Calculated properties

Within r2SCAN with HSE06 band edges, a Li_Mg center in MgZn2(AsO4)2 (P21/c, no. 14) (remark: further charges may be stable) is found to have a (0/-1) acceptor level above the valence band of 1.51 eV and a (0/-1) acceptor level below the conduction band of 3.38 eV. The (001) surface of SrFeN2 (P21/c) (12.3 Å film) was studied in DFT-PBEsol, where its γ_surf equals 0.99 J/m2. Within a fit to the RPA's screening (on r2SCAN's bands), Ag2BeSiSe4 (I-4, no. 82) is found to have an inverse screening radius of 1.25 Å⁻¹. CaCu2Al3 (Cmcm, no. 63) was studied in DFT-r2SCAN, where its worst-axis resistivity scaling figure of merit ρ0 × λ equals 52.2 ×10⁻¹⁶ Ω m². Within DFT-r2SCAN, ScMg2Ni (I4/mmm, no. 139) is found to have a density of states at the Fermi energy of 0.61 per eV per atom. A Ga_Ge center in SrAl2GeO6 (C2/c, no. 15) (at the chemical potential limit most favorable to the defect) was studied in r2SCAN with HSE06 band edges (remark: further charges may be stable), where its E_form at the VBM (q = 0) equals 1.74 eV and its E_form at the VBM (q = -1) equals 3.78 eV. β-ZnB4O7(110) surface (BO termination above 3 O) was studied in DFT-r2SCAN, where its O surface-atom displacement along the outward normal, referenced to the slab center equals -0.04 Å and its B surface-atom displacement along the outward normal, referenced to the slab center equals -0.33 Å. Within r2SCAN+rVV10, AgPdCl6 (C2/c, no. 15) is found to have a MFA critical temperature Tc of 53 K, a paramagnetic Curie temperature θp of -46 K and a magnon bandwidth W of 29 meV.